We ran r2SCAN+rVV10 on InTe-II and found that its strongest Raman line efficiency is 0 ×10⁻⁹ per cm per sr and its total Raman efficiency is 0 ×10⁻⁹ per cm per sr. We ran r2SCAN+rVV10 and r2SCAN on NaCl-type BaTe and found that its strongest Raman line efficiency is 0 ×10⁻⁹ per cm per sr, its total Raman efficiency is 0 ×10⁻⁹ per cm per sr and its mean electronic permittivity is 5.38. Measurements on BaTe (Fm-3m) find an electronic permittivity of 5.66 (rock-salt).